{"compound": "SrAgBiSe3", "space_group": "P2_1/m", "method": "r²SCAN shifted to the HSE06 gap + spin-orbit coupling", "calculated excess of the optical onset over the energy gap [eV]": 0.39, "photon energy at which the direct absorption coefficient reaches 10 μm⁻¹ [eV]": 2.05, "589 nm absorption coefficient due to k-conserving transitions [per μm]": 13, "photovoltaic efficiency limit of a 0.5 μm film from direct optical transitions [%]": 22.0}
{"compound": "KPbBr3", "space_group": "R3c", "method": "r²SCAN shifted to the HSE06 gap + spin-orbit coupling", "calculated excess of the optical onset over the energy gap [eV]": 0.07, "photon energy at which the direct absorption coefficient reaches 10 μm⁻¹ [eV]": 3.04, "589 nm absorption coefficient due to k-conserving transitions [per μm]": 0.00, "photovoltaic efficiency limit of a 0.5 μm film from direct optical transitions [%]": 17.4}